Computed values

| formula | space group | method | remark | result |
|---|---|---|---|---|
| Ca3Zn7Ga4 | C2/m | DFT (r2SCAN) | - | energy above hull 30 meV/atom; cohesive energy 2.35 eV/atom; states at Fermi level 0.31 per eV per atom; unenhanced Sommerfeld coefficient 10.2 mJ/(mol K²); density 5.54 g/cm³ |
| Hf2AuP | R-3m, no. 166 | DFT (r2SCAN) | - | energy above hull 106 meV/atom; cohesive energy 5.79 eV/atom; states at Fermi level 0.36 per eV per atom; unenhanced Sommerfeld coefficient 3.44 mJ/(mol K²); density 12.56 g/cm³; formation energy with spin-orbit coupling -0.921 eV/atom |
| ZnSiAsP | Cc, no. 9 | DFT (r2SCAN) | - | vibrational entropy (50 K) 8.8 J/(mol K); vibrational entropy (100 K) 30.4 J/(mol K); vibrational entropy (200 K) 72.0 J/(mol K); vibrational entropy (298 K) 104.4 J/(mol K); vibrational entropy (600 K) 168.8 J/(mol K); vibrational entropy (1000 K) 218.8 J/(mol K) |
| Rh4GaSi3 | R3 | DFT (r2SCAN) | - | energy above hull 43 meV/atom; cohesive energy 5.60 eV/atom; states at Fermi level 0.58 per eV per atom; unenhanced Sommerfeld coefficient 10.88 mJ/(mol K²); density 8.89 g/cm³ |
| Ca4MgAu | F-43m | DFT (r2SCAN) | - | energy above hull 0.0 meV/atom; cohesive energy 2.61 eV/atom; states at Fermi level 0.92 per eV per atom; unenhanced Sommerfeld coefficient 12.96 mJ/(mol K²); density 3.24 g/cm³; formation energy with spin-orbit coupling -0.377 eV/atom |
| amorphous AsTeSe (atomic ratio As:Te:Se = 29:56:15) | - | r2SCAN+rVV10 | a learned potential made the glass | vibrational entropy at 300 K 5.71 k_B per atom; zero-point energy 20.4 meV/atom |
| TiTaAl6 | P4/mmm, no. 123 | DFT (r2SCAN) | - | energy above hull 2 meV/atom; cohesive energy 4.68 eV/atom; states at Fermi level 0.25 per eV per atom; unenhanced Sommerfeld coefficient 4.64 mJ/(mol K²); density 5.18 g/cm³; formation energy with spin-orbit coupling -0.401 eV/atom |
| YRu2GeAs | I4mm, no. 107 | PBEsol+DMFT | - | electronic heat capacity coefficient γ 4.510 mJ/(mol K²) |
| ZrSnO4 | Cmmm, no. 65 | r2SCAN, quasi-harmonic to first order, at constant pressure, with the electrons' part, if any | - | heat capacity at constant pressure at 300 K by r2SCAN 114.6 J/(mol K) |
| 2H-CuScO2 | - | DFT (r2SCAN) | - | vibrational entropy (50 K) 8.4 J/(mol K); vibrational entropy (100 K) 25.2 J/(mol K); vibrational entropy (200 K) 58.4 J/(mol K); vibrational entropy (298 K) 86.8 J/(mol K); vibrational entropy (600 K) 147.6 J/(mol K); vibrational entropy (1000 K) 196.4 J/(mol K) |
| Sc6FeS2 | P-62m, no. 189 | DFT (r2SCAN) | - | energy above hull 154 meV/atom; cohesive energy 4.68 eV/atom; states at Fermi level 0.84 per eV per atom; unenhanced Sommerfeld coefficient 17.91 mJ/(mol K²); density 3.85 g/cm³ |
| GdFe4B | P6/mmm | DFT (r2SCAN) | - | vibrational entropy (50 K) 9.6 J/(mol K); vibrational entropy (100 K) 41.4 J/(mol K); vibrational entropy (200 K) 106.8 J/(mol K); vibrational entropy (298 K) 156.6 J/(mol K); vibrational entropy (600 K) 253.8 J/(mol K); vibrational entropy (1000 K) 328.2 J/(mol K) |
| ZrIn3 | I4/mmm, no. 139 | DFT (r2SCAN) | - | isochoric heat capacity (50 K) 44.8 J/(mol K); isochoric heat capacity (100 K) 78.0 J/(mol K); isochoric heat capacity (200 K) 93.6 J/(mol K); isochoric heat capacity (298 K) 96.8 J/(mol K); isochoric heat capacity (600 K) 99.2 J/(mol K); isochoric heat capacity (1000 K) 99.6 J/(mol K) |
| Sc2WC2 | C2/c | a learned potential, quasi-harmonic to first order, at constant pressure, without any electrons' part, on a structure that the potential relaxed and DFT didn't | - | heat capacity at constant pressure at 300 K by a learned potential 95.5 J/(mol K) |
| Hf2Zr2Ir2CoNi | P-4m2, no. 115 | PBEsol+DMFT | - | electronic heat capacity coefficient γ 29.008 mJ/(mol K²) |
| Sc5Bi2 | Cmcm, no. 63 | DFT (r2SCAN) | - | energy above hull 16 meV/atom; cohesive energy 4.08 eV/atom; states at Fermi level 0.85 per eV per atom; unenhanced Sommerfeld coefficient 14.00 mJ/(mol K²); density 6.19 g/cm³; formation energy with spin-orbit coupling -0.522 eV/atom |